Crystal  Symmetry  Functional  Remark  Result  measured
Ti<sub>11</sub>O<sub>14</sub>  P-1  r2SCAN+U  -  convex hull distance ΔE<sub>hull</sub> 43 meV per atom; density 4.74 g cm⁻³  -
wurtzite ZnSe  P63mc  r2SCAN  -  convex hull distance ΔE<sub>hull</sub> 0.0 meV per atom; crystal binding energy relative to isolated atoms 2.85 eV/atom; density 5.27 g cm⁻³  density = 5.26 g/cm³ (wurtzite, 300 K); ZnSe (F-43m): cohesive energy = 124.5 kcal/mol
Cs<sub>2</sub>MnAuBr<sub>6</sub>  I4/mmm  r2SCAN+U+rVV10  -  convex hull distance ΔE<sub>hull</sub> 63 meV per atom; density 5.19 g cm⁻³; energy of formation including the spin-orbit interaction -1.265 eV/atom  -
C24H14  P21/c  r2SCAN+rVV10  -  convex hull distance ΔE<sub>hull</sub> 149 meV per atom; crystal binding energy relative to isolated atoms 5.70 eV/atom; density 1.45 g cm⁻³  -
Na<sub>3</sub>As  P6<sub>3</sub>/mmc  r2SCAN  -  convex hull distance ΔE<sub>hull</sub> 0.0 meV per atom; crystal binding energy relative to isolated atoms 2.08 eV/atom; density 2.42 g cm⁻³  density = 2.37 g/cm³ (Na3As type, X-ray density)
YCd<sub>2</sub>SbO<sub>6</sub>  R3  r2SCAN  -  convex hull distance ΔE<sub>hull</sub> 6 meV per atom; crystal binding energy relative to isolated atoms 4.67 eV/atom; density 6.70 g cm⁻³; energy of formation including the spin-orbit interaction -2.081 eV/atom  -
CsBiMgSe3  P21/m  r2SCAN+rVV10  -  convex hull distance ΔE<sub>hull</sub> 24 meV per atom; crystal binding energy relative to isolated atoms 3.30 eV/atom; density 4.96 g cm⁻³; energy of formation including the spin-orbit interaction -1.043 eV/atom  -
TbHP<sub>4</sub>O<sub>12</sub>  P2<sub>1</sub>/c  r2SCAN  4f levels left out  convex hull distance ΔE<sub>hull</sub> 0.0 meV per atom; density 3.41 g cm⁻³  -
K<sub>3</sub>Bi<sub>3</sub>HfSe<sub>8</sub>  R-3m  r2SCAN+rVV10  -  convex hull distance ΔE<sub>hull</sub> 9 meV per atom; crystal binding energy relative to isolated atoms 3.62 eV/atom; density 5.57 g cm⁻³; energy of formation including the spin-orbit interaction -0.980 eV/atom  -
HgIn<sub>2</sub>TeS<sub>3</sub>  P1  r2SCAN+rVV10  -  convex hull distance ΔE<sub>hull</sub> 67 meV per atom; crystal binding energy relative to isolated atoms 3.07 eV/atom; density 5.54 g cm⁻³; energy of formation including the spin-orbit interaction -0.533 eV/atom  -
RbSnP  P6<sub>3</sub>mc  r2SCAN+rVV10  -  convex hull distance ΔE<sub>hull</sub> 0.0 meV per atom; crystal binding energy relative to isolated atoms 3.06 eV/atom; density 4.21 g cm⁻³; energy of formation including the spin-orbit interaction -0.442 eV/atom  -
Tl<sub>5</sub>AgBr<sub>2</sub>Cl<sub>4</sub>  Amm2  r2SCAN+rVV10  -  convex hull distance ΔE<sub>hull</sub> 90 meV per atom; crystal binding energy relative to isolated atoms 2.88 eV/atom; density 6.04 g cm⁻³; energy of formation including the spin-orbit interaction -0.883 eV/atom  -
MnInPuCl<sub>6</sub>  P-31c  r2SCAN+U+rVV10  -  convex hull distance ΔE<sub>hull</sub> 63 meV per atom; density 3.86 g cm⁻³; energy of formation including the spin-orbit interaction -1.766 eV/atom  -
FrZnBr3  C2/m  r2SCAN+rVV10  -  convex hull distance ΔE<sub>hull</sub> 0.0 meV per atom; density 4.96 g cm⁻³; energy of formation including the spin-orbit interaction -1.455 eV/atom  -
Ge<sub>2</sub>SeI<sub>2</sub>  R-3m  r2SCAN+rVV10  -  convex hull distance ΔE<sub>hull</sub> 46 meV per atom; crystal binding energy relative to isolated atoms 2.98 eV/atom; density 5.37 g cm⁻³; energy of formation including the spin-orbit interaction -0.227 eV/atom  -
Rb<sub>3</sub>Cr(OH)<sub>6</sub>  R-3c  r2SCAN+U  -  convex hull distance ΔE<sub>hull</sub> 0.0 meV per atom; density 3.36 g cm⁻³  -
BaNdAgS<sub>3</sub>  Cmcm  r2SCAN+rVV10  4f levels left out  convex hull distance ΔE<sub>hull</sub> 0.0 meV per atom; density 5.34 g cm⁻³  -
MgCoSn2V3(PO4)6  P1  r2SCAN+U  -  convex hull distance ΔE<sub>hull</sub> 55 meV per atom; density 3.69 g cm⁻³; energy of formation including the spin-orbit interaction -2.388 eV/atom  -
Nd<sub>3</sub>AgSiSe<sub>7</sub>  P6<sub>3</sub>  r2SCAN+rVV10  4f levels left out  convex hull distance ΔE<sub>hull</sub> 0.0 meV per atom; density 6.28 g cm⁻³  -
Bi7Fe3Ti3O21  Cm  r2SCAN+U  -  convex hull distance ΔE<sub>hull</sub> 30 meV per atom; density 7.84 g cm⁻³; energy of formation including the spin-orbit interaction -1.854 eV/atom  -
MnV<sub>4</sub>O<sub>12</sub>  C2  r2SCAN+U  -  convex hull distance ΔE<sub>hull</sub> 66 meV per atom; density 3.25 g cm⁻³  -
Cs<sub>2</sub>Ag<sub>2</sub>MnCl<sub>6</sub>  C2/m  r2SCAN+U+rVV10  -  convex hull distance ΔE<sub>hull</sub> 57 meV per atom; density 3.98 g cm⁻³  -
Mn<sub>2</sub>Ti<sub>3</sub>S<sub>8</sub>  C2/m  r2SCAN  -  convex hull distance ΔE<sub>hull</sub> 39 meV per atom; crystal binding energy relative to isolated atoms 4.74 eV/atom; density 3.42 g cm⁻³  -
ordered Mg<sub>0.5</sub>Zn<sub>0.5</sub>Te<sub>0.5</sub>Se<sub>0.5</sub>  R3m  r2SCAN+rVV10  -  convex hull distance ΔE<sub>hull</sub> 38 meV per atom; crystal binding energy relative to isolated atoms 3.14 eV/atom; density 4.51 g cm⁻³; energy of formation including the spin-orbit interaction -0.960 eV/atom  -